Within r2SCAN with HSE06 band edges, interstitial N in Al3O3N (R-3m) (in the growth that favours it most) (remark: further charges may be stable) is found to have a formation energy with Fermi level at valence band top (charge -3) of 16.48 eV. Within r2SCAN+rVV10, C6H6NO8PrS (P-1, No. 2) is found to have a mean phonon frequency (N) of 863 cm-1, a mean phonon frequency (H) of 1680 cm-1, a mean phonon frequency (Pr) of 142 cm-1, a mean phonon frequency (C) of 887 cm-1, a mean phonon frequency (O) of 488 cm-1 and a mean phonon frequency (S) of 684 cm-1. K<sub>5</sub>HCl<sub>4</sub> (R-3m, no. 166) was studied in LAK (remark: doubtful: it includes the strain energy of another functional's geometry), where its formation energy equals -1.90 eV/atom. Ga<sub>7</sub>Cs (R-3m, no. 166) was studied in r²SCAN, where its plasma energy equals 2.6 eV, its root mean square Fermi speed equals 0.53 ×10⁶ m/s, its coupling weighted logarithmic mean phonon energy equals 9.7 meV, its coupling weighted root mean square phonon energy equals 14 meV, its lambda times mean square phonon energy equals 120 meV² and its phonon energy below which half of lambda lies equals 8.8 meV. Ag4CdGe2S7 (Cc) was studied in r2SCAN + SOC (remark: The undoped crystal's own electrons and holes change the coefficient by 10 μV/K or more up to 10¹⁸ per cm³ at 900 K, and the second set's often at heavier doping and lower temperature too. Those values hang on the gap, and on giving electrons and holes the same relaxation time. r2SCAN usually makes a gap too narrow. HSE06 gives these bands a gap of 1.85 eV), where its undoped conductivity over relaxation time (best conducting, 900 K) equals 0.0096 ×10¹⁸ per Ω m s, its undoped conductivity over relaxation time (second, 900 K) equals 0.0079 ×10¹⁸ per Ω m s and its undoped conductivity over relaxation time (third, 900 K) equals 0.0076 ×10¹⁸ per Ω m s. Within r²SCAN, Pd<sub>2</sub>SrP<sub>4</sub> (Fddd, no. 70) is found to have a bulk modulus of 102 GPa. WTaSe<sub>3</sub>Te (P3m1, no. 156) (+3% biaxial strain in the (0001) plane, other dimensions held) was studied in TASK, where its density of states within about 0.2 eV of the Fermi level equals 0.418 states/eV per atom. Within PBEsol, AuCs<sub>4</sub>Cl<sub>3</sub> (Pm-3m, no. 221) is found to have a mean electronic relative permittivity of 2.914, a long-wavelength refractive index (mean over directions) of 1.707 and a birefringence (extraordinary less ordinary index) of 0.000.